1. Ba9Pb16Zr6Ti2O25Se2S14 [Fmm2]: r²SCAN with the gap of HSE06, with independent particles 365 nm k value of the film 2.37, film refractive index at 365 nm 3.58
2. C18H24CdN10O6 [P-1]: r²SCAN+rVV10 single-crystal elastic constant C44 6.8 GPa, single-crystal elastic constant C55 6.8 GPa, single-crystal elastic constant C66 9.0 GPa, single-crystal elastic constant C14 1.5 GPa, single-crystal elastic constant C15 0.1 GPa, single-crystal elastic constant C16 2.6 GPa
3. Cu3SSe2TaTe [Cm], at 300 K: DFT-r2SCAN κ_L along a 4.4 W/(m·K), LTC along the b-axis 4.5 W/(m·K), lattice thermal conductivity along the c axis 4.3 W/(m·K)
4. C8H21Cl2NOPdS2 [P-1]: r²SCAN+rVV10 minimum H–O interatomic distance 0.98 Å, minimum N–H interatomic distance 1.04 Å, minimum H–C interatomic distance 1.09 Å, minimum C–S interatomic distance 1.82 Å, minimum N–Pd interatomic distance 2.05 Å, minimum H–Cl interatomic distance 2.14 Å
5. Zn3BeSe4 [I-42m], Li on Zn's site, site 2a at 0 0 0: DFT-HSE06 acceptor ionization energy (0/1-) 0.09 eV, charge-state transition level (0/1-) under the CBM 2.89 eV
6. CrRu3V2 [Cmmm]: r²SCAN+SOC V orbital magnetic moment (spin quantization axis along a) -0.005 μB, local orbital moment on V for spin quantisation along the c axis -0.003 μB
7. EuMnOS [P63mc]: DFT-r2SCAN bulk modulus K 68 GPa
8. BiO7Y3 [P-1], O monovacancy, site 2i at 0.45 0.36 0.66: r²SCAN with HSE06 band edges (remark: further charges may be stable) zero-phonon line for hole capture in charge state 0 1.71 eV, E_rel (h⁺ capture at q = 0) 0.81 eV, classical NMP hole-capture barrier (initial charge state 0) 0.25 eV, peak emission energy E_em for hole capture at charge 0 (if radiative) 0.90 eV
9. Al3ErNi2 [P6/mmm]: DFT-r2SCAN (remark: metallic, and in good metals electrons carry most of the heat) Pugh ratio (K/G) 1.57, longitudinal sound velocity 5.97 km/s, transverse sound velocity 3.51 km/s, v_m 3.89 km/s, T_D 465 K, κ_ph,min 1.2 W/(m·K)
10. InPd14Te [P4/mmm]: DFT-r2SCAN ρ × λ (worst axis) 15.7 ×10⁻¹⁶ Ω m²
11. Co2O7Pt2 [Fd-3m]: r²SCAN+U intensity reflection coefficient at 450 nm 18 %, intensity reflection coefficient at 550 nm 13 %, intensity reflection coefficient at 633 nm 14 %, intensity reflection coefficient at 650 nm 16 %
12. Si5Ge3Sn2 [Cm]: DFT-r2SCAN a 13.42 Å, lattice parameter b 4.036 Å, length of lattice vector c 9.906 Å, density ρ 4.230 g cm⁻³, mean nearest-neighbour distance 2.425 Å, angle between the a and c axes of the conventional cell 119.3 degrees